DFT-PBEsol run on B20 AlPd, -1% (001) biaxial strain finished: lowest optical phonon frequency at Γ (imaginary shown as negative) = 128.3 cm-1
DFT-r2SCAN run on Cs2OsO2F4 (C2/m), -2.4% uniaxial strain along [001] finished: lowest optical phonon frequency at Γ (imaginary shown as negative) = 59.36 cm-1, mean electronic dielectric constant ε∞ = 2.640, zero-frequency electronic refractive index (directional average) = 1.625
PET-MAD-S 1.6 (machine-learned potential) run on InSc4N2S (No. 187) finished: lowest optical phonon frequency at Γ (imaginary shown as negative) = 81.14 cm-1
PET-MAD-S 1.6 (machine-learned potential) run on InLuF4 (No. 15) finished: lowest optical phonon frequency at Γ (imaginary shown as negative) = 28.32 cm-1